chalcopyrite lithium aluminum telluride by PBEsol => heat of formation -0.66 eV atom⁻¹
tetragonal lead tetrafluoride in I41/a by PBE => heat of formation -1.81 eV atom⁻¹; vs experiment: PbF4 (I4/mmm): formation enthalpy -1.928 eV/atom (single crystal, 298 K)
Sc2Zr5O13 in P1 by PBE => heat of formation -3.42 eV atom⁻¹
orthorhombic PtNiGeSi in Pmn21 by r2SCAN+rVV10 (remark: doubtful: it includes the strain energy of another functional's geometry) => heat of formation -0.47 eV atom⁻¹
monoclinic YSbO2S in P2/c by PBE => heat of formation -2.10 eV atom⁻¹
tetragonal silver tungsten sulfide in I-42m by r2SCAN+rVV10 => heat of formation -0.34 eV atom⁻¹
orthorhombic TiNbCu2 in Pmmm by revPBE => heat of formation 0.01 eV atom⁻¹
monoclinic CdZnMoWO8 in P2 by LDA => heat of formation -2.30 eV atom⁻¹